Simulation summary

CdCrO3 [P-1, No. 2] by r²SCAN+U → magnetic moment per atom 0.40 μB/atom
CrNi9Zn2 [P4/mmm, No. 123] by DFT-r2SCAN → magnetic moment per atom 0.08 μB/atom